Computed values

With DFT-r2SCAN, we obtain for tetragonal LaAu3In4 [P4/mmm, no. 123] a states at the Fermi level of 0.42 per eV per atom.

With DFT-r2SCAN, we obtain for orthorhombic Mg2Zr3NiIr2Al [Amm2, no. 38] a states at the Fermi level of 0.69 per eV per atom.

Calculations on CoNi6Zn3 [P21/m] with DFT-r2SCAN yield a states at the Fermi level of 0.69 per eV per atom.

With DFT-r2SCAN, we obtain for Sc4Au2ZnGa [R-3m] a states at the Fermi level of 0.63 per eV per atom.

With DFT-r2SCAN, we obtain for orthorhombic TaFeNi [Imma, no. 74] a states at the Fermi level of 1.17 per eV per atom.

With DFT-r2SCAN, we obtain for tetragonal Ce2Fe2O3S2 [I4/mmm, no. 139] a states at the Fermi level of 0.67 per eV per atom.

Calculations on orthorhombic CaLa3O4Se3 [Amm2, no. 38] with DFT-r2SCAN yield a states at the Fermi level of 0.13 per eV per atom.

Calculations on tetragonal LaRu2Sn2B [P4/mmm, no. 123] with DFT-r2SCAN yield a states at the Fermi level of 0.37 per eV per atom.

With DFT-r2SCAN, we obtain for hexagonal BaRh6Si4 [P-6m2, no. 187] a states at the Fermi level of 0.32 per eV per atom.

With DFT-r2SCAN, we obtain for rhombohedral Mg2Pt3Sn2 [R3m, no. 160] a states at the Fermi level of 0.38 per eV per atom.

With DFT-r2SCAN, we obtain for orthorhombic Hf2ZrNiPt2Al3 [Amm2, no. 38] a states at the Fermi level of 0.21 per eV per atom.

Calculations on monoclinic AgGeIrO6 [C2/c, no. 15] with DFT-r2SCAN yield a states at the Fermi level of 0.11 per eV per atom.

Calculations on trigonal Rh5Te8 [P-3m1, no. 164] with DFT-r2SCAN yield a states at the Fermi level of 0.70 per eV per atom.

Calculations on orthorhombic Ba3In9Bi2 [Immm, no. 71] with DFT-r2SCAN yield a states at the Fermi level of 0.44 per eV per atom.

With r²SCAN+rVV10, we obtain for Li2Cu2HfTe4 [C2/m] a states at the Fermi level of 0.10 per eV per atom.

With DFT-r2SCAN, we obtain for tetragonal Ni9Zn2Ge [P4/mmm, no. 123] a states at the Fermi level of 0.61 per eV per atom.